DFT results

Crystal & Theory & Remark & Volumetric mass density [g/cm3] & Average coordination number & Mean nearest-neighbour bond distance [Å] & Formation energy [eV per atom] \\
\hline
amorphous Fe$_{53}$Co$_{14}$B$_{33}$ alloy & r2SCAN meta-GGA & a learned potential made the glass & 7.256 & 11.875 & 2.382 & -0.038 \\